First-principles data

With DFT (r2SCAN), we obtain for intermetallic Sc2Mg2Pd (I4/mmm) an energy above hull of 23 meV/atom, a cohesive energy of 3.50 eV/atom, a states at Fermi level of 0.46 per eV per atom, an unenhanced Sommerfeld coefficient of 5.45 mJ/(mol K²) and a density of 3.85 g/cm³.